At the r2SCAN level, RhTi3Se6 (R-3) shows a shear modulus G of 48.4 GPa, an E of 119 GPa, a lateral contraction ratio ν of 0.23, a volumetric mass density of 6.03 g/cc, a K of 72.9 GPa and an elastic anisotropy index Aᵁ of 0.07.

According to r2SCAN, lanthanum bismuth magnesium oxide (La4Bi2MgO4) (Cmce) has a formation enthalpy of -2.67 eV per atom.

At the r²SCAN+U level, nickel indium fluoride (NiInF6) (P-1) shows a calculated direct band gap of 1.26 eV.

At the r²SCAN+rVV10 level, C10H13NaO9 (P-1) shows an electron effective mass me* at 20° from c of 22 m₀ and an effective mass mn* for electrons 19° away from [1−10] of 28 m₀.

At the r2SCAN level, iron gallium silicide (FeGa2Si) (P63/mmc) (under biaxial strain of -3.6% in the (0001) plane) shows a lowest zone-center optical phonon frequency (negative if imaginary) of 111.4 1/cm.

According to r2SCAN, the La-Mg-Al compound La3Mg3Al8 (Immm) has a width of the photon-energy range with hyperbolic dispersion of 0.00 eV and a mean interband ε″ (800–2500 nm) of 42.

According to r2SCAN, BaAcBS4 (P21/m) has a S 3p orbital occupancy per atom of 4.7 and a mean energy of the filled sulfur 3p states measured from the valence band edge of -1.96 eV.

According to HSE06+SOC, holes in beta-MgMoO4 (C2/m) (remark: The holes are so heavy that they may hop rather than move in bands, which the calculation assumes) has a peak thermoelectric power factor per relaxation time at 300 K of 7.3 ×10¹⁰ W/(m K² s), a peak thermoelectric power factor per relaxation time at 600 K of 11 ×10¹⁰ W/(m K² s) and a peak thermoelectric power factor per relaxation time at 900 K of 15 ×10¹⁰ W/(m K² s).

At the r2SCAN level, the Zr-Rh-Al compound Zr5Rh2Al4 (Pbam) shows a ⟨V_Bader⟩(Zr) of 16.0 Å^3, a ⟨V_Bader⟩(Rh) of 24.3 Å^3 and a ⟨V_Bader⟩(Al) of 19.5 Å^3.

At the r2SCAN level, the (103) surface of ThTiO4 (I41/a) shows a surface energy per unit area of 1.25 J/m2.

According to r2SCAN, rhombohedral K2Sn2O3(01-12) surface (terminated by half a plane of K2O over Sn2O2) has an outward relaxation of surface K atoms relative to the slab center of -0.11 Å and an outward relaxation of surface O atoms relative to the slab center of -0.11 Å.

At the r²SCAN+SOC level, Tl2BaP4O12 (I-4) shows a r²SCAN bandgap including SOC of 4.47 eV.

According to HSE06, Zr replacing Sc (ZrSc) in Sc-Ir-Ga compound ScIrGa2 (P21/m) (1/8 substitution) has a density of electronic states g(E) within roughly 0.4 eV on either side of the Fermi level of 0.433 states/eV per atom.

At the HSE06 level, magnesium mercury tin phosphide (MgHgSn2P4) (I-4) (+1.6% uniaxial strain parallel to [001]) shows a lowest zone-center optical phonon frequency (negative if imaginary) of 55.79 1/cm.

According to r²SCAN+rVV10, Rb2NbI2Cl4 (Fmmm) has an average spin moment per Nb atom including induced moments of 1 μ_B.

At the r2SCAN level, the Ta-Rh-Pt compound TaRhPt (Imm2) shows an EFG asymmetry parameter η at the Ta site of 0.68, a principal EFG component Vzz at the Rh site of -6.26 ×10²¹ V/m² and an EFG asymmetry parameter η at the Rh site of 0.86.